DFT results

compound  symmetry  case  functional  result
CsCuO  I4/mmm  temperature: 300  r2SCAN+U  phonon thermal conductivity κ<sub>ph</sub> in the direction where it is highest, from the Boltzmann equation with r2SCAN+U at 300 K 1.35 W m⁻¹ K⁻¹; r2SCAN+U BTE mean phonon thermal conductivity at 300 K neglecting phonon-isotope scattering 1.26 W m⁻¹ K⁻¹; Γ<sub>4ph</sub>/Γ<sub>total</sub> of heat-carrying phonons at 300 K (r2SCAN+U, BTE) 12.0 %; mean free path at which the normalized cumulative κ<sub>ph</sub> reaches 0.5 at 300 K in r²SCAN+U BTE calculations 13.8 nm; r2SCAN+U phonon thermal conductivity in the a direction at 300 K from Boltzmann transport theory 1.21 W m⁻¹ K⁻¹; r2SCAN+U phonon thermal conductivity in the b direction at 300 K from the Boltzmann transport equation 1.21 W m⁻¹ K⁻¹
AlAuSc<sub>2</sub>  P4/mmm  -  HSE06  DOS near E<sub>F</sub> (about ±0.2 eV) 0.426 states/eV per atom; ⟨v<sub>F</sub>⟩ 5.427 10⁵ m/s; VRH Young's modulus 122.8 GPa; elastic tensor component C<sub>11</sub> 142.2 GPa; elastic tensor component C<sub>12</sub> 58.16 GPa; elastic tensor component C<sub>13</sub> 80.72 GPa
Co<sub>2</sub>B<sub>2</sub>O<sub>5</sub>  P-1  -  r2SCAN+U  calculated band gap E<sub>g</sub> 3.36 eV
Zn<sub>7</sub>Mg  Fm-3m  -  r²SCAN  average partial charge on magnesium by Bader partitioning 1.57 e; average partial charge on zinc by Bader partitioning -0.22 e
hexagonal CdSe(10-10) grown on cubic GaN(100)  -  -  r2SCAN+rVV10  work of separation (WoS) 1.69 J/m2; shortest nearest-neighbour distance across the interface 2.16 Å; interface dipole (ID) 1.28 eV
ZnPt<sub>2</sub>RhBa<sub>8</sub>  P2/m  -  r²SCAN  saturation magnetization 0.006 T; spin polarization at the Fermi level 20 %
Ru<sub>3</sub>NbTa  I4mm  -  PBEsol  volume per atom 15.3 Å³/atom
Rb2ThAu2Se4  C2/m  on the lattice of Rb2ThAu2Te4  PBEsol  wavenumber of the lowest-lying optical phonon at the Brillouin zone centre (negative if imaginary) 17.01 cm^-1
Ti<sub>4</sub>Li<sub>8</sub>O<sub>11</sub>  P1  -  r2SCAN+U  E above hull 40 meV atom⁻¹; ρ 3.30 g cm⁻³
ZnC<sub>4</sub>H<sub>2</sub>O<sub>4</sub>·2H<sub>2</sub>O(100)  P2<sub>1</sub>/c  -  r2SCAN+rVV10  γ<sub>surf</sub> 0.25 J/m2
rhombohedral LaGaO3  R-3c  Ga 2p3/2 core level  HSE06  BE relative to the VBM 1111.59 eV
FeBiSr<sub>2</sub>O<sub>6</sub>  I4/m  -  r2SCAN+U  E above hull 6 meV atom⁻¹; ρ 6.73 g cm⁻³; spin-orbit-corrected formation energy per atom -2.133 eV/atom